Simulation summary

## rhombohedral Th3N4 (0001) on a tetragonal ThOS (001) substrate
r2SCAN+rVV10 results
work of separation (WoS): 0.59 J/m^2
smallest cross-interface atomic separation: 2.41 Å
interface dipole: -0.65 eV